Simulation summary

Rh$_{2}$SnV (I4/mmm) was studied in DFT-r2SCAN, where its partial DOS of Rh 4d states at E$_{F}$ per eV and Rh atom equals 0.17, its partial DOS of V 3d states at E$_{F}$ per eV and V atom equals 0.98, its partial DOS of Sn 5s states at E$_{F}$ per eV and Sn atom equals 0.016 and its partial DOS of Sn 5p states at E$_{F}$ per eV and Sn atom equals 0.075.